First-principles data

Fe6AlGe in P-6m2 by DFT (r2SCAN) → E_hull 49 meV atom⁻¹, E_coh per atom 4.52 eV/atom, electronic density of states at the Fermi level N(E_F) 0.51 per eV per atom, band value of the electronic specific heat coefficient 9.60 mJ/(mol K²), crystallographic density D_x 7.39 g cm⁻³
SrAu2F8 in I422, #97 by DFT (r2SCAN) → Cv (T = 50 K) 72 J/(mol K), Cv (T = 100 K) 135 J/(mol K), Cv (T = 200 K) 201 J/(mol K), Cv (T = 298 K) 232 J/(mol K), Cv (T = 600 K) 262 J/(mol K), Cv (T = 1000 K) 270 J/(mol K)